First-principles data

When La4YC10 (Fmmm, no. 69) is calculated with r2SCAN meta-GGA, the heat of formation is -0.31 eV atom⁻¹.

We ran r²SCAN+rVV10 with HSE06 band edges on the V5Si3(100)/SnO2(100) interface (remark: this method failed a lab check: a barrier's change between two metals on one substrate) and found that its electron injection barrier is -0.356 eV and its hole injection barrier is 3.21 eV.

We ran r²SCAN+rVV10 on aspartic acid (C2/c, no. 15) and found that its effective hole mass along a direction 10° from the a axis is 1.6 m_e and its valence-band hole effective mass at an angle of 10° to the reciprocal axis c* is 4.0 m_e.

When ordered Y3In0.5Al0.5 (P4/mmm, no. 123) is calculated with r2SCAN meta-GGA, the imaginary dielectric function ε2 (interband only) at 3 eV is 8.0 and the imaginary dielectric function ε2 (interband only) at 5 eV is 8.3.

When the Ca8Y(301) surface (I4/mmm, no. 139) is calculated with r2SCAN meta-GGA, the WF is 3.10 eV.

We ran SCAN on ScAgSn (F-43m, no. 216) and found that its heat of formation is -0.58 eV atom⁻¹.

We ran r2SCAN meta-GGA on CaYO(BO3) (Pnma, no. 62) and found that its heat of formation is -3.38 eV atom⁻¹.

We ran r2SCAN meta-GGA on Zr5Ni4Al (P4/m, no. 83) and found that its Ni–Ni nearest-neighbor distance is 2.58 Å, its Zr–Ni nearest-neighbor distance is 2.64 Å and its Ni–Al nearest-neighbor distance is 2.86 Å.

We ran r2SCAN meta-GGA on Ag2BiTlSe4 (C2/m, no. 12) and found that its heat of formation is -0.27 eV atom⁻¹.

We ran HSE06 hybrid DFT on Rb2MgU2S6 (C2/m, no. 12) and found that its computed VBM–CBM gap is 2.31 eV.

When the PaIr3(110)/Cu2GeSe3(010) interface is calculated with r²SCAN+rVV10 with HSE06 band edges (remark: this method failed a lab check: a barrier's change between two metals on one substrate), the electron injection barrier is -0.0289 eV and the hole injection barrier is 0.512 eV.

We ran HSE06 hybrid DFT on a neutral B vacancy (site 2 of 4) in GaB4P4Sb (Imm2) (50-atom cell, from the pure elements) (remark: doubtful: it includes the strain energy of another functional's geometry) and found that its defect formation enthalpy ΔHf is 1.28 eV.